Calculations on tetragonal In$_2$PAs (#115) with DFT-PBE yield a cell volume V (4 atoms) of 111.2 Å³ and a volume per atom of 27.81 Å³. Calculations on orthorhombic intermetallic AgCuNiSn (#47) with r2SCAN+rVV10 yield a volume of the conventional unit cell (4 atoms) of 58.96 Å³. With DFT-PBEsol, we obtain for trigonal copper palladium telluride (CuPdTe$_2$) (#164) a cell volume V of 81.52 Å³ and a number of formula units Z of 1. With optB88-vdW, we obtain for tetragonal rubidium calcium magnesium antimonide (Rb$_2$CaMgSb$_2$) (#115) a volume of the unit cell (6 atoms) of 221.9 Å³ and a volume per atom of 36.99 Å³. Calculations on tetragonal intermetallic BaCuBi (#109) with DFT-r2SCAN yield a volume of the unit cell of 369.1 Å³, a number of atoms in the cell of 12 and a volume per atom of 30.76 Å³. Calculations on cubic lanthanum iridium phosphide (LaIrP) (#198) with DFT-PBEsol yield a unit-cell volume of 245.0 Å³ and a number of atoms in the cell of 12. With vdW-DF2, we obtain for hexagonal Zr$_3$NiAuCuAl$_3$ (#174) a cell volume V (Z = 1) of 163.2 Å³. Calculations on trigonal Cd$_2$HgSSe$_2$ (#156) with DFT-PBEsol yield a unit cell volume of 163.1 Å³, a number of atoms in the cell of 6 and a volume per atom of 27.18 Å³. Calculations on rutile ZnF$_2$ with vdW-DF-cx yield a unit cell volume (Z = 2) of 70.44 Å³. With PBE+D3(BJ), we obtain for monoclinic TaMo$_3$S$_7$Te (#8) a cell volume V (24 atoms) of 442.8 Å³. With DFT-r2SCAN, we obtain for triclinic strontium molybdenum oxide (Sr$_3$MoO$_6$) (#2) a unit-cell volume (20 atoms) of 293.8 Å³. Calculations on trigonal lithium lead cobalt fluoride (LiPbCoF$_6$) (#150) with PBE+U yield a conventional cell volume (Z = 3) of 380.7 Å³. With DFT-r2SCAN, we obtain for trigonal lead tantalum oxide (PbTa$_2$O$_6$) (#162) a unit cell volume of 130.8 Å³ and a number of atoms in the cell of 9. Calculations on hexagonal lithium magnesium antimonide (LiMgSb) (#186) with r2SCANh yield a volume of the unit cell (Z = 2) of 145.7 Å³. Calculations on cubic SrHfO3 (Pm-3m) with DFT-PBE yield a unit cell volume (5 atoms) of 70.88 Å³. With PET-OMat-S (machine-learned potential), we obtain for tetragonal magnesium lead phosphide (MgPbP$_2$) (#122) a cell volume V (16 atoms) of 434.6 Å³. With DFT-PBE, we obtain for cubic potassium copper oxide (KCuO) (#216) a volume of the unit cell of 200.9 Å³, a number of formula units Z of 4 and a volume per atom of 16.74 Å³. With DFT-r2SCAN, we obtain for monoclinic Cs$_2$Li$_4$Ac$_2$BiSb$_3$ (#8) a unit-cell volume of 826.2 Å³ and a number of formula units Z of 2. With DFT-HSE06, we obtain for monoclinic FeSeS (#14) a cell volume V (Z = 4) of 180.2 Å³ and a volume per atom of 15.02 Å³. Calculations on monoclinic intermetallic FePdNi (#12) with DFT-r2SCAN yield a unit cell volume of 151.7 Å³, a number of atoms in the cell of 12 and a volume per atom of 12.64 Å³. Calculations on orthorhombic cesium copper tantalum sulfide (CsCu$_2$TaS$_4$) (#40) with r2SCAN+rVV10 yield a volume of the conventional unit cell of 789.8 Å³ and a number of formula units Z of 4. With DFT-r2SCAN, we obtain for orthorhombic CoTe$_2$ a volume of the unit cell (6 atoms) of 134.2 Å³. Calculations on trigonal intermetallic CoNi (#164) with EAM (force field) yield a unit cell volume (Z = 2) of 44.18 Å³ and a volume per atom of 11.04 Å³. With DFT-HSE06, we obtain for monoclinic intermetallic Ru$_4$Bi$_7$Pb (#8) a cell volume V (Z = 2) of 565.3 Å³ and a volume per atom of 23.55 Å³. With SevenNet-0+D3(BJ) (machine-learned potential), we obtain for SrZn2Cl2F4 (Cm) a unit cell volume of 309.9 Å³ and a number of atoms in the cell of 18. With MACE-MPA-0 (machine-learned potential), we obtain for TiSiC2 (P63mc) a unit cell volume of 92.55 Å³ and a number of atoms in the cell of 8. With DFT-r2SCAN, we obtain for ScOs2Sb (Fm-3m) a unit-cell volume (Z = 4) of 259.4 Å³ and a volume per atom of 16.21 Å³. With OFR2, we obtain for tetragonal calcium ruthenium oxide (CaRuO$_4$) (#141) a unit cell volume (24 atoms) of 349.2 Å³. Calculations on tetragonal intermetallic V$_5$RhPt$_4$ (#123) with DFT-PBEsol yield a conventional cell volume (10 atoms) of 136.6 Å³. Calculations on tetragonal intermetallic BaLaMg$_2$ (#123) with DFT-r2SCAN yield a volume of the unit cell of 146.1 Å³ and a number of atoms in the cell of 4. Calculations on Tl3VF6 (R-3m) with r2SCAN+U yield a cell volume V (hexagonal axes) of 579.9 Å³ and a number of atoms in the cell of 30. Calculations on orthorhombic intermetallic Sr$_4$AlGa$_5$ (#38) with PET-OMAD-S (machine-learned potential) yield a conventional cell volume of 546.4 Å³ and a number of atoms in the cell of 20.